Calculated properties

Al_Zn in MgZn2O3 (No. 44) was studied in HSE, where its (+1/0) defect level above the top of the valence band equals 3.14 eV and its (+1/0) defect level below the bottom of the conduction band equals 0.06 eV.
NdAgAs2 (Pnma) was studied in r²SCAN, where its shear modulus μ equals 46.2 GPa, its modulus of elasticity equals 116 GPa, its Poisson's coefficient ν equals 0.26, its D_calc equals 7.61 g/cm^3, its K equals 80.1 GPa and its universal anisotropy index A^U equals 0.18.
Within HSE, a disordered solid solution of SrIn1.5Y0.5O4 (No. 62) is found to have a calculated band-gap energy (incl. SOC) of 3.94 eV and a calculated direct gap Eg^dir of 4.09 eV.
ZnSe (100) (F-43m) deposited on AlInN2 (100) (Pmc2_1) [wurtzite (11-20)] was studied in r2SCAN+rVV10, where its ideal work of separation (W_sep) equals 1.60 J m⁻², its shortest interatomic distance across the interface equals 1.92 Å and its interface dipole Δ equals 0.110 eV.
Within r²SCAN, CaMgZn2Ga2 (No. 164) is found to have a per-atom electron population of the occupied Zn(3d) states of 10, a mean energy of the filled zinc 3d states measured from the Fermi level of -7.68 eV, a per-atom electron population of the occupied Ga(4s) states of 1.6, a mean energy of the filled gallium 4s states measured from the Fermi level of -6.54 eV, a per-atom electron population of the occupied Ga(4p) states of 3.5 and a mean energy of the filled gallium 4p states measured from the Fermi level of -2.49 eV.
Within r2SCAN+rVV10, amorphous hafnium oxynitride (HfO1.021N0.653) (remark: a learned potential made the glass) is found to have a minimum thermal conductivity κ_min at 300 K from the Cahill model of 0.92 W/m·K, a κ_min (Cahill-Pohl, high-T limit) of 1.0 W/m·K, a compressional wave velocity of 4.84 km/s and a transverse sound velocity vt of 2.56 km/s.
Within r²SCAN, Ba2Zr3O8 (No. 12) is found to have a volume per atom of 16.7 Å³ per atom.
ZnSc4As4S (No. 160) was studied in PET-OMat-S (machine-learned potential), where its lowest ω_opt(Γ) (< 0 if imaginary) equals 13.09 cm-1.
Ba2Sc2O5 (No. 12) was studied in r²SCAN, where its lowest ω_opt(Γ) (< 0 if imaginary) equals 83.38 cm-1, its orientationally averaged electronic relative permittivity εr,∞ equals 3.858 and its polarization-averaged long-wavelength refractive index equals 1.964.
Zr2V3Co (R-3m) was studied in r²SCAN, where its incompressibility equals 164 GPa.
Antisite vanadium on the In sublattice in CrVO4-type indium vanadate was studied in HSE, where its (+2/+1) defect level above the top of the valence band equals 0.72 eV, its (+2/+1) defect level below the bottom of the conduction band equals 3.99 eV, its (+1/0) defect level above the top of the valence band equals 2.25 eV, its (+1/0) defect level below the bottom of the conduction band equals 2.46 eV, its (0/-1) defect level above the top of the valence band equals 4.02 eV and its (0/-1) defect level below the bottom of the conduction band equals 0.69 eV.
Within MACE-MPA-0 (machine-learned potential), BaCaAg (No. 63) is found to have an incompressibility of 19 GPa.
SrZrSi3O9 (P-6c2) was studied in r²SCAN (remark: signs depend on the cell's orientation), where its piezoelectric stress coefficient e22 equals 0.08 C/m².
CaPd5Au6 (No. 65) was studied in r²SCAN, where its absorption cross section per particle volume (C_abs/V) for a small sphere immersed in water, 400 to 700 nm equals 19 μm²/μm³ and its absorption cross section per particle volume (C_abs/V) for a small sphere immersed in water, 700 to 1350 nm equals 6.3 μm²/μm³.
Within HSE, Cd5Hg3S8 (No. 156) (-2% biaxial strain in the (0001) plane) (remark: without LO-TO splitting) is found to have a top zone-centre optical mode of 303 cm-1.
Na3NdEr2S6 (No. 12) was studied in r²SCAN, where its formation energy equals -2.12 eV/atom.